First-principles data

- HfNb (P21/m): DFT (PBEsol) volume of the conventional unit cell 77.59 Å³, number of atoms in the cell 4